First-principles data

| Compound | Symmetry | Theory | Reflectivity (450 nm) [%] | Reflectivity (550 nm) [%] | Reflectivity (633 nm) [%] | Reflectivity (650 nm) [%] |
|---|---|---|---|---|---|---|
| tetragonal Pt$_5$GaBi | P4/mmm | DFT-r2SCAN | 62 | 66 | 64 | 64 |
| tetragonal LaY$_2$Al | P4/mmm | DFT-r2SCAN | 61 | 54 | 55 | 56 |
| tetragonal La$_2$NiGa$_{12}$ | P4/nbm | DFT-r2SCAN | 61 | 58 | 58 | 58 |
| monoclinic Mg$_3$ZnAl | C2/m | DFT-r2SCAN | 84 | 83 | 81 | 80 |
| tetragonal Cu$_9$Au$_2$Ge | P4/mmm | DFT-r2SCAN | 59 | 63 | 70 | 72 |
| La2Pt3AgGa4 | P-4m2 | DFT-r2SCAN | 51 | 53 | 61 | 63 |
| cubic LiPaNi$_4$ | F$\bar{4}$3m | DFT-r2SCAN | 58 | 54 | 56 | 57 |
| hexagonal Sc$_3$Pt$_3$CuGe$_2$ | P$\bar{6}$2m | DFT-r2SCAN | 46 | 46 | 43 | 44 |
| tetragonal Sc$_2$CoZnC | P4/mmm | DFT-r2SCAN | 51 | 45 | 41 | 42 |
| orthorhombic Ag$_5$S | Cmmm | DFT-r2SCAN | 47 | 52 | 50 | 50 |
| TiRuAs | Pnma | DFT-r2SCAN | 53 | 54 | 53 | 54 |
| hexagonal SrY$_2$Ga$_6$ | P6/mmm | DFT-r2SCAN | 38 | 42 | 53 | 55 |
| tetragonal Mg$_5$Au$_4$Ge | P4/mmm | DFT-r2SCAN | 83 | 89 | 88 | 88 |
| rhombohedral Co$_3$Al$_4$ | R$\bar{3}$m | DFT-r2SCAN | 41 | 48 | 56 | 56 |
| UPuFeRu | F-43m | DFT-r2SCAN | 64 | 68 | 67 | 67 |
| Sc5Pd4In | P4/mmm | DFT-r2SCAN | 27 | 43 | 52 | 53 |